Computed values

Formula	Symmetry	Functional	Result
NiTa4Si	P4/mcc, tetragonal	r²SCAN	rms electron velocity at the Fermi level 2.29 10⁵ m/s
D019 Fe3Sn	P63/mmc	r²SCAN	rms electron velocity at the Fermi level 5.07 10⁵ m/s; majority-minus-minority spin difference in the squared Drude plasma frequency Δ(ω_p²) 19.3 eV²
inverse Heusler RhFe2Ge	-	r²SCAN	rms electron velocity at the Fermi level 4.86 10⁵ m/s; majority-minus-minority spin difference in the squared Drude plasma frequency Δ(ω_p²) 23.0 eV²